crystal; space group; functional; result
GaIn4PAs4; Imm2; HISS; "cell volume (20 atoms) 523.4 Å³; volume per atom 26.17 Å³"
Cd8RhU2; P4/mmm; rVV10; "unit cell volume 260.5 Å³; number of atoms in the cell 11"
Ba3Ru2P4; P21; r2SCAN meta-GGA; "volume of the conventional unit cell 1889 Å³; number of atoms in the cell 72; volume per atom 26.24 Å³"
MoWS3Se; P3m1; PBE+D3(BJ); cell volume V (12 atoms) 215.2 Å³